Calculated properties

* trigonal LiCu2F6 [P321]: DFT (r2SCAN) cell volume V (9 atoms) 92.98 Å³
* tetragonal Sr3Pb5O8 [I4mm]: SevenNet-l3i5 (machine-learned potential) unit cell volume 641.5 Å³, number of atoms in the cell 32
* orthorhombic TiFe5 [Cmmm]: DFT (r2SCAN) volume of the conventional unit cell 145.6 Å³, number of atoms in the cell 12
* cubic Ti8C7 [Fm-3m]: DFT (r2SCAN) unit cell volume (Z = 4) 646.2 Å³, volume per atom 10.77 Å³
* monoclinic Ba2LaRuO6 [C2/m]: DFT (r2SCAN) unit cell volume 313.4 Å³, number of formula units Z 2
* tetragonal perovskite KNbO3: MS2 unit-cell volume 66.17 Å³, number of formula units Z 1
* rhombohedral MgSc2Se [R-3m]: DFT (r2SCAN) cell volume (hexagonal axes, 12 atoms) 276.3 Å³
* cubic Ag3TaSe4 [P-43m]: hybrid DFT (HSE06) unit-cell volume 250.1 Å³, number of formula units Z 1
* rhombohedral Zr2NP [R-3m]: rev-vdW-DF2 unit cell volume (hexagonal axes) 181.1 Å³, number of atoms in the cell 12
* tetragonal Ir4NiAu [P4/mmm]: DFT (LDA) volume of the unit cell (6 atoms) 83.01 Å³
* orthorhombic CaYZn4 [Immm]: rev-vdW-DF2 cell volume (Z = 2) 247.2 Å³, volume per atom 20.60 Å³
* orthorhombic Na2MnS2 [Ibam]: DFT-PBE cell volume 421.6 Å³, number of formula units Z 4
* wurtzite InP [P63mc]: GFN1-xTB (tight binding) unit cell volume (4 atoms) 106.8 Å³
* rhombohedral Li2KInCl6 [R-3]: optB88-vdW unit cell volume (hexagonal axes, 30 atoms) 789.5 Å³
* monoclinic TaNb3As2N2 [Cm]: DFT-PBEsol volume of the unit cell 220.5 Å³, number of formula units Z 2
* monoclinic SnGe4SiN8 [C2/m]: DFT-PBE conventional cell volume 294.6 Å³, number of formula units Z 2
* orthorhombic Li2ZnCl2Br2 [Cmmm]: PBEsol+D3(BJ) cell volume V (Z = 2) 270.0 Å³
* HfTaNbC3 [Imm2]: DFT (r2SCAN) conventional cell volume (Z = 2) 138.7 Å³
* AuIn3 [P63/mmc]: PET-OMat-S (machine-learned potential) volume of the conventional unit cell 205.9 Å³, number of atoms in the cell 8, volume per atom 25.74 Å³
* Mn2STe [P3m1]: DFT-PBE (remark: not the ground state) volume of the unit cell 107.1 Å³, number of atoms in the cell 4
* monoclinic Sn6Te3Se2 [C2/m]: DFT-PBEsol volume of the unit cell 626.9 Å³, number of formula units Z 2
* monoclinic Ti3Mo2C5 [C2/m]: DFT-PBEsol cell volume V (Z = 2) 198.3 Å³
* Th2S3-type Ti2O3: DFT-PBE unit cell volume (20 atoms) 184.0 Å³
* CdI2-type SiS2: optB88-vdW cell volume V 55.56 Å³, number of atoms in the cell 3
* tetragonal LuRh2PtB [P4/mmm]: DFT (r2SCAN) unit cell volume 72.78 Å³, number of formula units Z 1, volume per atom 14.56 Å³
* rhombohedral InGaS3 [R3c]: DFT-PBEsol cell volume (hexagonal axes) 595.6 Å³, number of formula units Z 6
* tetragonal CaLuS2 [P4/mmm]: TM unit cell volume (Z = 1) 81.79 Å³
* rhombohedral CdI2 [R-3m]: PBE+D3(BJ) conventional cell volume (hexagonal axes, 9 atoms) 320.0 Å³, volume per atom 35.55 Å³
* zinc blende SiSn: GFN1-xTB (tight binding) unit cell volume 219.8 Å³, number of formula units Z 4
* monoclinic NH3S2O2 [Cm]: r2SCAN+D4 cell volume 374.4 Å³, number of formula units Z 4
* tetragonal Cs2CdCl2Br2 [I4/mmm]: DFT (r2SCAN) unit cell volume (Z = 2) 504.0 Å³
* hexagonal Ti2WCu6 [P6/mmm]: PET-MAD-S 1.6 (machine-learned potential) cell volume V 116.7 Å³, number of formula units Z 1